## Li$_4$As$_3$PSe$_8$ in #8
DFT-PBEsol results
unit cell volume: 648.2 Å³
number of atoms in the cell: 32
volume per atom: 20.26 Å³

## PtSi$_2$As$_2$ in #4
r2SCAN+rVV10 results
unit cell volume (10 atoms): 182.6 Å³

## antiperovskite Ba3SnO in Pm-3m
DFT (LDA) results
unit-cell volume: 153.3 Å³
number of atoms in the cell: 5

## B1 CsI
DFT-r2SCAN results
cell volume V: 473.0 Å³
number of formula units Z: 4

## AuAgSc$_2$ in #225
MACE-MPA-0 (machine-learned potential) results
unit cell volume: 320.9 Å³
number of atoms in the cell: 16

## TaWIrCo$_5$ in #38
DFT-r2SCAN results
cell volume V: 192.8 Å³
number of atoms in the cell: 16

## CsRbSrSe2O8 in R3m
DFT-r2SCAN results
unit cell volume (hexagonal axes, 39 atoms): 669.5 Å³

## In$_3$GaAs$_2$Sb$_2$ in #8
DFT-r2SCAN results
unit cell volume (16 atoms): 483.3 Å³

## MgCu$_5$S$_5$Se in #156
DFT-PBEsol results
cell volume: 217.6 Å³
number of atoms in the cell: 12
volume per atom: 18.13 Å³

## SrBi$_3$ in #221
DFT-r2SCAN results
unit cell volume: 129.0 Å³
number of formula units Z: 1
volume per atom: 32.25 Å³

## BiTeF in #186
DFT-r2SCAN results
unit cell volume (Z = 2): 167.7 Å³

## CsRbLiRhBr6 in P3m1
AM05 results
unit-cell volume (10 atoms): 316.7 Å³

## Ge$_2$Te$_2$S in #36
DFT-PBEsol results
conventional cell volume: 495.9 Å³
number of atoms in the cell: 20

## TaMo$_3$ in #71
EAM (force field) results
unit-cell volume (8 atoms): 128.9 Å³

## YHS in #187
DFT-HSE06 results
cell volume V (3 atoms): 45.06 Å³
volume per atom: 15.02 Å³

## Y$_2$IrSi in #38
DFT-PBEsol results
conventional cell volume: 170.3 Å³
number of atoms in the cell: 8
volume per atom: 21.29 Å³

## Mn4CrSi3 in I4/mcm
DFT-PBEsol results
cell volume V (Z = 4): 352.8 Å³

## SrCaPb$_2$TeSe$_2$S in #6
DFT-r2SCAN results
conventional cell volume: 239.3 Å³
number of atoms in the cell: 8

## Tl2Al3P3S3 in Pmm2
DFT-r2SCAN results
volume of the conventional unit cell: 262.3 Å³
number of formula units Z: 1

## Cs2La6Ge5Se7 in P-62m
DFT-r2SCAN results
unit cell volume (Z = 1): 660.8 Å³

## CePt$_2$Al$_2$ in #129
DFT-r2SCAN results
cell volume: 190.3 Å³
number of atoms in the cell: 10
volume per atom: 19.03 Å³

## C$_4$Cl$_3$CoO$_4$Si in #146
HSE06+D3 results
cell volume (hexagonal axes): 778.0 Å³
number of atoms in the cell: 39

## Ag24S8BrF7 in R3
DFT-r2SCAN results
unit cell volume (hexagonal axes, Z = 3): 2292 Å³

## A15 W$_3$Si
r2SCAN-L results
cell volume (8 atoms): 120.0 Å³